Computed values

* C9H4Cl3IO [P-1, triclinic]: r2SCAN+rVV10 bulk modulus 11 GPa
* Ti23RuO48 [Cm, monoclinic]: r2SCAN+U bulk modulus 197 GPa
* WNiCuAl [F-43m, cubic]: DFT (PBEsol) bulk modulus 211 GPa
* YPd6In [P4/mmm, tetragonal]: r2SCAN meta-GGA bulk modulus 147 GPa
* CoZn3 [I4/mmm, tetragonal]: r2SCAN meta-GGA bulk modulus 127 GPa
* metacinnabar (HgS): SG4 bulk modulus 59 GPa [measured: HgS (phase not stated): bulk modulus 68.6 GPa]
* Sc6As3TeS2 [C2/m, monoclinic]: r2SCAN meta-GGA bulk modulus 88 GPa
* Ge2CSn3Si2 [Cm]: GFN1-xTB (tight binding) bulk modulus 82 GPa
* CaZr2SeO8 [Cmmm, orthorhombic]: DFT (PBEsol) bulk modulus 182 GPa
* Na2NpSe3 [C2/m, monoclinic]: r2SCAN+rVV10 bulk modulus 37 GPa
* Cd3Zn3S2Se4 [P3m1]: Stillinger-Weber (force field) bulk modulus 66 GPa
* LiLaS2 [R-3m]: MACE-MPA-0+D3(BJ) (machine-learned potential) bulk modulus 46 GPa
* wurtzite LiCl: r2SCAN meta-GGA bulk modulus 26 GPa [measured: LiCl (rocksalt, Fm-3m): bulk modulus 29.8 GPa (293 K)]
* Na2ReBr6 [R-3, rhombohedral]: r2SCAN+rVV10 bulk modulus 15 GPa
* TiZn2In [P4/mmm, tetragonal]: r2SCAN meta-GGA bulk modulus 104 GPa
* IrGe2 [Fm-3m, cubic]: r2SCAN meta-GGA bulk modulus 157 GPa